Computed values

* NiAs-type BiNi (space group No. 194): DFT-PBEsol K0 107 GPa
* Bi₅SnSr₈ (space group No. 82): r²SCAN+rVV10 K0 31 GPa